DFT results

Compound & Space group & Theory & Result \\
\hline
La1 O6 Pb2 Ta1 & R-3 & SevenNet-l3i5 (machine-learned potential) & conventional cell volume (hexagonal axes) 478.2 Å³; number of atoms in the cell 30 \\
Hf1 O8 P2 Sr1 & P-3 & r²SCAN & conventional cell volume 164.5 Å³; number of atoms in the cell 12 \\
Mn1 O32 Se8 Te7 & P1 & r²SCAN & conventional cell volume 735.4 Å³; number of atoms in the cell 48; volume per atom 15.32 Å³ \\
Al1 In1 O6 Zn3 & R3m & PET-OMat-S (machine-learned potential) & conventional cell volume (hexagonal axes, 33 atoms) 408.7 Å³ \\